Calculated properties

elpasolite Cs2NaCeCl6 / r²SCAN+U (remark: has imaginary modes; without LO-TO splitting) / highest zone-center phonon: 278 cm-1
ScRhH6 (R-3m) / PET-OMAD-S (machine-learned potential) (remark: without LO-TO splitting) / highest zone-center phonon: 2073 cm-1
Ba2Sr2Y2Cu6O13 (Fmm2) / r2SCAN meta-GGA (remark: without LO-TO splitting) / highest zone-center phonon: 650 cm-1
MgAuAg (I4mm, No. 107) / MACE-MPA-0 (machine-learned potential) (remark: without LO-TO splitting) / highest zone-center phonon: 210 cm-1